DFT results

At the r2SCAN+rVV10 level, KPtPaTe3 (Cmcm) shows a valence-band separation E_v1 − E_v2 of 0.06 eV.

According to r2SCAN+rVV10, Ra3SrS4 (Cmmm) has a valence-band separation E_v1 − E_v2 of 0.00 eV.

At the r2SCAN+rVV10 level, Cs2NiTe2 (Immm) shows a valence-band separation E_v1 − E_v2 of 0.34 eV.

At the r2SCAN+rVV10 level, MgZn4Te5 (P3m1) shows a valence-band separation E_v1 − E_v2 of 0.00 eV.